| crystal | symmetry | system | functional | remark | effective mass of electrons [m₀] |
|---|---|---|---|---|---|
| NpAg2Rb3Br9 | P-3m1 | - | r2SCAN+rVV10 | - | 6.70 |
| Re2Y3O10 | C2/m | - | r²SCAN | - | 5.60 |
| RbTbO2 | R-3m | - | r²SCAN | - | 0.59 |
| Bi2MgInO6 | R3 | - | r²SCAN | - | 1.80 |
| C3H5N3O8 | Cmc21 | biaxially strained by -1.5% in the (001) plane, cell otherwise fixed | r2SCAN+D3(BJ) | doubtful | 6.40 |
| UScCa2S6 | P21/c | - | r²SCAN | - | 3.30 |
| Ra3P6O6N8 | P-3 | - | r²SCAN | - | 0.49 |
| PmPdSbO6 | P-31c | - | r²SCAN | - | 3.00 |
| NbFr2At6 | I4/mmm | - | r2SCAN+rVV10 | - | 1.70 |
| InYO3 | Pna21 | - | GGA-PBEsol | - | 0.37 |
| Sc2Cu2Sr3O5S2 | I4/mmm | - | r²SCAN | - | 0.44 |
| Nd4NaN2I7 | Pna21 | - | r2SCAN+rVV10 | - | 7.40 |
| TiIn2NiO6 | R3 | - | r2SCAN+U | - | 0.44 |
| MnCs2F6 | P-3m1 | -2% isotropic strain within the (0001) plane | r²SCAN | - | 4.87 |
| Fe3Cr2TiP6O24 | P1 | - | r2SCAN+U | - | 8.80 |
| ZrBaSi3O9 | P-6c2 | - | r²SCAN | - | 2.10 |